{"compound": "Cd-doped GaSb (10^19 cm⁻³) grown at 400 °C with an anion share of 0.65", "method": "VASP (PBEsol with hybrid band edges)", "log₁₀ of the hole density in cm⁻³": 19.00, "log10 of the compensating charge concentration in cm⁻³": 13.33, "dopant supersaturation [eV]": -0.0778}